Calculated properties

Y₄Pt₂Ag (R3̄m) / DFT-r2SCAN / ΔE_f -0.86 eV/atom